Calculated properties

r2SCAN meta-GGA predicts that Fe$_3$Ni (I4/mmm) has an unscreened Drude plasma frequency ħω_p of 6.78 eV, a lowest plasmon energy of 12.04 eV, a quasi-static Q$_{LSPR}$ (−ε$_1$/ε$_2$) at 633 nm of 0.30, an absorptance averaged over the solar spectrum in the opaque limit of 34 %, a T$_{vis}$ of a 10 nm film of 21 % and a width of the photon-energy range with hyperbolic dispersion of 0.00 eV.
r2SCAN meta-GGA predicts that BaGaIn$_2$Pd$_2$ (P4/mmm) has an unscreened Drude plasma frequency ħω_p of 4.20 eV, a minimum unscreened plasma energy over polarizations of 2.73 eV, a lowest plasmon energy of 10.84 eV, a quasi-static Q$_{LSPR}$ (−ε$_1$/ε$_2$) at 633 nm of 0.07, an absorptance averaged over the solar spectrum in the opaque limit of 40 % and a T$_{vis}$ of a 10 nm film of 26 %.
r2SCAN meta-GGA gives Li2Ba2Cd (Immm) an unscreened Drude plasma frequency ħω_p of 2.47 eV, a minimum unscreened plasma energy over polarizations of 2.19 eV, a lowest plasmon energy of 7.26 eV, a quasi-static Q$_{LSPR}$ (−ε$_1$/ε$_2$) at 633 nm of 0.66, an absorptance averaged over the solar spectrum in the opaque limit of 41 % and a T$_{vis}$ of a 10 nm film of 44 %.
r2SCAN meta-GGA predicts that L10 GaTi has an unscreened Drude plasma frequency ħω_p of 5.06 eV, a minimum unscreened plasma energy over polarizations of 4.42 eV, a lowest plasmon energy of 15.91 eV, an absorptance averaged over the solar spectrum in the opaque limit of 47 %, a T$_{vis}$ of a 10 nm film of 27 % and a width of the photon-energy range with hyperbolic dispersion of 0.00 eV.
r2SCAN meta-GGA gives CHf$_3$Pd (Cmcm) an unscreened Drude plasma frequency ħω_p of 2.72 eV, a minimum unscreened plasma energy over polarizations of 1.83 eV, a lowest plasmon energy of 15.65 eV, a quasi-static Q$_{LSPR}$ (−ε$_1$/ε$_2$) at 633 nm of 0.14, an absorptance averaged over the solar spectrum in the opaque limit of 44 % and a T$_{vis}$ of a 10 nm film of 30 %.
r2SCAN meta-GGA predicts that BaIn$_4$La$_5$ (P4/mmm) has an unscreened Drude plasma frequency ħω_p of 2.31 eV, a minimum unscreened plasma energy over polarizations of 0.99 eV, a lowest plasmon energy of 10.01 eV, a quasi-static Q$_{LSPR}$ (−ε$_1$/ε$_2$) at 633 nm of 0.29, an absorptance averaged over the solar spectrum in the opaque limit of 38 % and a T$_{vis}$ of a 10 nm film of 26 %.
r2SCAN meta-GGA predicts that tetragonal gadolinium dicarbide has an unscreened Drude plasma frequency ħω_p of 5.94 eV, a lowest plasmon energy of 3.12 eV, an above-plasmon transparency window width of 0.26 eV, a quasi-static Q$_{LSPR}$ (−ε$_1$/ε$_2$) at 633 nm of 1.3, an absorptance averaged over the solar spectrum in the opaque limit of 26 % and a T$_{vis}$ of a 10 nm film of 65 %.
r2SCAN meta-GGA predicts that Pd$_2$Si$_3$ (P6$_3$/mmc) has an unscreened Drude plasma frequency ħω_p of 6.47 eV, a minimum unscreened plasma energy over polarizations of 5.92 eV, a lowest plasmon energy of 18.38 eV, an absorptance averaged over the solar spectrum in the opaque limit of 39 %, a T$_{vis}$ of a 10 nm film of 32 % and a width of the photon-energy range with hyperbolic dispersion of 0.00 eV.
r2SCAN meta-GGA predicts that AgCa$_2$Cu$_2$ (C2/c) has an unscreened Drude plasma frequency ħω_p of 3.92 eV, a minimum unscreened plasma energy over polarizations of 3.71 eV, a lowest plasmon energy of 8.65 eV, a quasi-static Q$_{LSPR}$ (−ε$_1$/ε$_2$) at 633 nm of 1.1, an absorptance averaged over the solar spectrum in the opaque limit of 28 % and a T$_{vis}$ of a 10 nm film of 44 %.
r2SCAN meta-GGA gives Ca3LaAl8 (P3m1) an unscreened Drude plasma frequency ħω_p of 3.78 eV, a lowest plasmon energy of 13.15 eV, a quasi-static Q$_{LSPR}$ (−ε$_1$/ε$_2$) at 633 nm of 0.24, an absorptance averaged over the solar spectrum in the opaque limit of 34 %, a T$_{vis}$ of a 10 nm film of 21 % and a width of the photon-energy range with hyperbolic dispersion of 0.00 eV.
r2SCAN meta-GGA predicts that MgNiGe (Pnma) has an unscreened Drude plasma frequency ħω_p of 4.61 eV, a minimum unscreened plasma energy over polarizations of 3.52 eV, a lowest plasmon energy of 16.59 eV, a quasi-static Q$_{LSPR}$ (−ε$_1$/ε$_2$) at 633 nm of 0.41, an absorptance averaged over the solar spectrum in the opaque limit of 39 % and a T$_{vis}$ of a 10 nm film of 35 %.
r2SCAN meta-GGA gives CaMg$_3$Pt (P2$_1$/m) an unscreened Drude plasma frequency ħω_p of 4.84 eV, a minimum unscreened plasma energy over polarizations of 4.18 eV, a lowest plasmon energy of 8.90 eV, a quasi-static Q$_{LSPR}$ (−ε$_1$/ε$_2$) at 633 nm of 1.4, an absorptance averaged over the solar spectrum in the opaque limit of 24 % and a T$_{vis}$ of a 10 nm film of 38 %.
r2SCAN meta-GGA gives AlHfIr$_2$ (I4/mmm) an unscreened Drude plasma frequency ħω_p of 5.32 eV, a minimum unscreened plasma energy over polarizations of 1.33 eV, a lowest plasmon energy of 20.11 eV, an absorptance averaged over the solar spectrum in the opaque limit of 43 %, a T$_{vis}$ of a 10 nm film of 25 % and a width of the photon-energy range with hyperbolic dispersion of 1.83 eV.
r2SCAN meta-GGA gives IrNi$_4$Pd$_3$ (I4/mmm) an unscreened Drude plasma frequency ħω_p of 5.39 eV, a minimum unscreened plasma energy over polarizations of 4.96 eV, a quasi-static Q$_{LSPR}$ (−ε$_1$/ε$_2$) at 633 nm of 0.79, an absorptance averaged over the solar spectrum in the opaque limit of 26 %, a T$_{vis}$ of a 10 nm film of 20 % and a width of the photon-energy range with hyperbolic dispersion of 0.00 eV.
r2SCAN meta-GGA gives Al$_6$Sc$_5$Y (Immm) an unscreened Drude plasma frequency ħω_p of 3.27 eV, a lowest plasmon energy of 14.39 eV, a quasi-static Q$_{LSPR}$ (−ε$_1$/ε$_2$) at 633 nm of 0.02, an absorptance averaged over the solar spectrum in the opaque limit of 43 %, a T$_{vis}$ of a 10 nm film of 17 % and a width of the photon-energy range with hyperbolic dispersion of 0.00 eV.
r2SCAN+rVV10 gives Au$_4$Bi$_4$Sr$_3$ (Immm) an unscreened Drude plasma frequency ħω_p of 3.37 eV, a minimum unscreened plasma energy over polarizations of 1.57 eV, a lowest plasmon energy of 11.26 eV, an absorptance averaged over the solar spectrum in the opaque limit of 49 %, a T$_{vis}$ of a 10 nm film of 27 % and a width of the photon-energy range with hyperbolic dispersion of 0.00 eV.
r2SCAN meta-GGA predicts that C$_2$TaTi$_2$ (C2/c) has an unscreened Drude plasma frequency ħω_p of 3.99 eV, a minimum unscreened plasma energy over polarizations of 3.17 eV, a lowest plasmon energy of 18.37 eV, an absorptance averaged over the solar spectrum in the opaque limit of 48 %, a T$_{vis}$ of a 10 nm film of 27 % and a width of the photon-energy range with hyperbolic dispersion of 0.00 eV.
r2SCAN meta-GGA predicts that Rh$_3$Ru$_3$Ta$_2$ (Pmmm) has an unscreened Drude plasma frequency ħω_p of 5.90 eV, a minimum unscreened plasma energy over polarizations of 5.09 eV, a lowest plasmon energy of 10.26 eV, an absorptance averaged over the solar spectrum in the opaque limit of 35 %, a T$_{vis}$ of a 10 nm film of 13 % and a width of the photon-energy range with hyperbolic dispersion of 0.00 eV.
r2SCAN+rVV10 predicts that Ba2MgZnSb4 (I-4m2) has an unscreened Drude plasma frequency ħω_p of 3.29 eV, a minimum unscreened plasma energy over polarizations of 0.20 eV, a lowest plasmon energy of 12.10 eV, an absorptance averaged over the solar spectrum in the opaque limit of 56 %, a T$_{vis}$ of a 10 nm film of 56 % and a width of the photon-energy range with hyperbolic dispersion of 1.19 eV.
r2SCAN meta-GGA predicts that Ir$_4$SbSn$_3$Sr$_2$ (P-4m2) has an unscreened Drude plasma frequency ħω_p of 3.42 eV, a minimum unscreened plasma energy over polarizations of 2.01 eV, a lowest plasmon energy of 13.49 eV, a quasi-static Q$_{LSPR}$ (−ε$_1$/ε$_2$) at 633 nm of 0.53, an absorptance averaged over the solar spectrum in the opaque limit of 41 % and a T$_{vis}$ of a 10 nm film of 35 %.
r2SCAN meta-GGA gives AgNi$_2$Y$_3$ (P4/mmm) an unscreened Drude plasma frequency ħω_p of 5.11 eV, a minimum unscreened plasma energy over polarizations of 4.36 eV, a lowest plasmon energy of 12.12 eV, a quasi-static Q$_{LSPR}$ (−ε$_1$/ε$_2$) at 633 nm of 0.27, an absorptance averaged over the solar spectrum in the opaque limit of 41 % and a T$_{vis}$ of a 10 nm film of 44 %.
r2SCAN meta-GGA gives Cu$_6$Pd$_5$Zn (Immm) an unscreened Drude plasma frequency ħω_p of 5.56 eV, a minimum unscreened plasma energy over polarizations of 5.21 eV, a quasi-static Q$_{LSPR}$ (−ε$_1$/ε$_2$) at 633 nm of 0.53, an absorptance averaged over the solar spectrum in the opaque limit of 34 %, a T$_{vis}$ of a 10 nm film of 26 % and a width of the photon-energy range with hyperbolic dispersion of 0.00 eV.
r2SCAN meta-GGA predicts that Cu$_2$La$_3$Rh$_2$Si$_4$ (Immm) has an unscreened Drude plasma frequency ħω_p of 3.24 eV, a minimum unscreened plasma energy over polarizations of 3.12 eV, a lowest plasmon energy of 14.49 eV, an absorptance averaged over the solar spectrum in the opaque limit of 49 %, a T$_{vis}$ of a 10 nm film of 34 % and a width of the photon-energy range with hyperbolic dispersion of 0.00 eV.
r2SCAN meta-GGA gives Ag$_3$Sr$_2$ (Cmcm) an unscreened Drude plasma frequency ħω_p of 4.21 eV, a minimum unscreened plasma energy over polarizations of 3.61 eV, a lowest plasmon energy of 4.32 eV, an above-plasmon transparency window width of 0.00 eV, a quasi-static Q$_{LSPR}$ (−ε$_1$/ε$_2$) at 633 nm of 0.73 and an absorptance averaged over the solar spectrum in the opaque limit of 34 %.